Within hybrid DFT (HSE06), the (110) surface of Ti2TaNbC4 (P4mm) (6.6 Å film) is found to have an electronic DOS in a window of about ±0.2 eV centered on the Fermi energy of 0.213 states/eV per atom.

Within DFT (r2SCAN), Sc4PtGa3 (P4/mmm) is found to have an interband ε2 at 0.5 eV of 22, an interband ε2 at 0.75 eV of 30, an interband ε2 at 1 eV of 44, an interband ε2 at 1.25 eV of 45, an interband ε2 at 1.5 eV of 34 and an interband ε2 at 2 eV of 21.

Within r2SCAN+rVV10 with HSE06 band edges, monoclinic TaON(100) with a cubic HfB12(110) overlayer, fit 2 (remark: this method failed a lab check: a barrier's change between two metals on one substrate) is found to have a φBn of 0.329 eV and a φBp of 2.75 eV.

Er2Nb3Ge4 (Pnma) was studied in DFT (r2SCAN), where its Er 5d PDOS at EF (states/eV/Er atom) equals 0.24, its Nb 4d PDOS at EF (states/eV/Nb atom) equals 0.64, its Ge 4s PDOS at EF (states/eV/Ge atom) equals 0.005 and its Ge 4p PDOS at EF (states/eV/Ge atom) equals 0.097.